Calculated properties

formula, symmetry, theory, result
Ba6Sr20MgO26, I4mm, DFT-r2SCAN, volume of the unit cell (106 atoms) 1953 Å³; volume per atom 18.42 Å³
Cu3AsS4, P-43m, SOGGA, unit cell volume (Z = 1) 141.0 Å³
beta-nickel monoaluminide, -, AM05, volume of the unit cell (2 atoms) 23.45 Å³
MgZnCd2Te4, Pm, DFT-HSE06, volume of the conventional unit cell 265.9 Å³; number of formula units Z 1; volume per atom 33.24 Å³
Mo15Se19, P6_3/m, DFT-r2SCAN, unit cell volume (68 atoms) 1583 Å³
UIr3B4, P6_3/m, DFT-r2SCAN, conventional cell volume 186.4 Å³; number of atoms in the cell 16
Sn2SeTe, R-3m, PET-OMAD-S (machine-learned potential), unit cell volume (hexagonal axes) 343.0 Å³; number of atoms in the cell 12; volume per atom 28.58 Å³
double perovskite La2NiIrO6, -, r2SCAN+U, volume of the unit cell (20 atoms) 248.8 Å³
Mn2Fe3Co4B2, Cmmm, DFT-PBE, unit-cell volume (22 atoms) 227.7 Å³
PbBiAlTiO6, P4/m, DFT-PBEsol, unit cell volume 557.6 Å³; number of atoms in the cell 40
PS3, C2, r2SCAN+rVV10, volume of the unit cell (16 atoms) 385.8 Å³
NiIr, Pnma, DFT-r2SCAN, unit cell volume (16 atoms) 201.9 Å³; volume per atom 12.62 Å³
Pb2Ga2S5, Pna2_1, DFT-r2SCAN, unit-cell volume 891.0 Å³; number of formula units Z 4
MoRh2Cu, Pmmm, HISS, volume of the conventional unit cell (Z = 1) 53.59 Å³
ZrTa2Nb2N5, I4/mmm, DFT-r2SCAN, cell volume V 220.3 Å³; number of formula units Z 2; volume per atom 11.02 Å³
LiPd2Sn, Fm-3m, r2SCAN+rVV10, unit cell volume (Z = 4) 246.5 Å³
zinc thiogallate, Fd-3m, PET-OMAD-S+D3(BJ) (machine-learned potential), unit cell volume 997.7 Å³; number of formula units Z 8
Ge7C, C2/m, DFT (LDA), unit-cell volume 627.6 Å³; number of formula units Z 4; volume per atom 19.61 Å³
Ti4Pt4Sn3Si, Amm2, DFT-r2SCAN, unit cell volume 456.3 Å³; number of formula units Z 2
NbTi3Si4, Pm, SevenNet-l3i5 (machine-learned potential), unit-cell volume 120.5 Å³; number of atoms in the cell 8
MgHfZnGa, Pmmm, DFT-PBEsol, unit cell volume (Z = 1) 68.25 Å³; volume per atom 17.06 Å³
Cd5AgIn2, I4/mmm, SevenNet-0 (machine-learned potential), unit cell volume 368.6 Å³; number of formula units Z 2
Li13Zn11N12, Pmm2, DFT-r2SCAN, conventional cell volume 343.1 Å³; number of atoms in the cell 36; volume per atom 9.530 Å³
Re2BrCl7, P2/c, r2SCAN+rVV10, volume of the unit cell 487.4 Å³; number of atoms in the cell 20